First-principles data

1. Na3Mn3GeO8 in C2/m: DFT-HSE06 calculated smallest direct gap 3.25 eV
2. TlAgZnGeS₄ in I4̄, no. 82: DFT-HSE06 calculated smallest direct gap 3.00 eV
3. NaCuAl2Te4 in P21/m: r2SCAN+rVV10 calculated smallest direct gap 1.55 eV
4. MgSe₂ in C2/m, no. 12: DFT-HSE06 calculated smallest direct gap 0.57 eV, calculated band gap in the presence of spin-orbit coupling 0.55 eV, calculated SOC-corrected minimum direct gap 0.55 eV
5. K₂Cu₂HfS₄ in C2/m, no. 12: DFT-HSE06 calculated smallest direct gap 0.96 eV, calculated band gap in the presence of spin-orbit coupling 0.97 eV, calculated SOC-corrected minimum direct gap 0.97 eV
6. ZnAl₂Se₃S in P1, no. 1: DFT-HSE06 calculated smallest direct gap 3.47 eV, calculated band gap in the presence of spin-orbit coupling 3.40 eV
7. Li₂BeI₄ in I4̄2m, no. 121: DFT-HSE06 calculated smallest direct gap 5.31 eV, calculated band gap in the presence of spin-orbit coupling 4.95 eV, calculated SOC-corrected minimum direct gap 4.95 eV
8. Cs₂Na₂CeSe₄ in C2/m, no. 12: DFT-HSE06 calculated smallest direct gap 1.96 eV, calculated band gap in the presence of spin-orbit coupling 1.59 eV, calculated SOC-corrected minimum direct gap 1.80 eV
9. CsCdScSe3 in P21/m: DFT-HSE06 calculated smallest direct gap 2.68 eV, calculated band gap in the presence of spin-orbit coupling 2.56 eV, calculated SOC-corrected minimum direct gap 2.56 eV
10. K4Na2Co2O5 in P42/mnm: r2SCAN+U calculated smallest direct gap 1.92 eV
11. YbAl₂Cl₈ in I4₁/acd, no. 142: DFT-HSE06 calculated smallest direct gap 3.86 eV, calculated band gap in the presence of spin-orbit coupling 3.21 eV, calculated SOC-corrected minimum direct gap 3.21 eV
12. PbH2F6 in C2/c: DFT-HSE06 calculated smallest direct gap 4.36 eV, calculated band gap in the presence of spin-orbit coupling 4.38 eV, calculated SOC-corrected minimum direct gap 4.38 eV